Calculated properties

We ran r2SCAN+U on orthorhombic MgRh<sub>2</sub>Ge<sub>2</sub>O<sub>8</sub> (Imm2, orthorhombic) and found that its net moment per formula unit is 0.00 μB.